Simulation summary

Formula; Space group; Theory; Result
GeHfTa; P4/nmm; PET-MAD-S 1.6 (machine-learned potential); unit cell volume (Z = 2) 109.4 Å³
F6NaRhSr; P312; DFT-PBEsol; "volume of the unit cell 135.4 Å³; number of formula units Z 1; volume per atom 15.04 Å³"
ClHoO3Te; Pnma; r2SCAN+rVV10; "unit cell volume (Z = 4) 451.0 Å³; volume per atom 18.79 Å³"
Al3In2RhY3; P-62m; DFT (LDA); "volume of the conventional unit cell 185.5 Å³; number of atoms in the cell 9"
K3AuO2; Ibam; DFT (r2SCAN); "unit cell volume 489.9 Å³; number of formula units Z 4"
Cr2CuO4; I41md; DFT (r2SCAN); "unit cell volume (Z = 4) 281.1 Å³; volume per atom 10.04 Å³"
Ge4Si3Sn; Amm2; SevenNet-0 (machine-learned potential); "cell volume V 374.8 Å³; number of formula units Z 2; volume per atom 23.42 Å³"
Rb2SeF6; Fm-3m; hybrid DFT (HSE06); volume of the unit cell (36 atoms) 680.4 Å³
ZrGaSn2; I4/mmm; DFT (r2SCAN); "cell volume (8 atoms) 172.7 Å³; volume per atom 21.59 Å³"
MAX-phase CGaTi2; -; PW91; "cell volume 110.2 Å³; number of atoms in the cell 8"
wurtzite CdSe; P63mc; HISS; unit-cell volume (Z = 2) 114.0 Å³
Lu3P2Se; Immm; mBEEF; "cell volume V 253.2 Å³; number of atoms in the cell 12"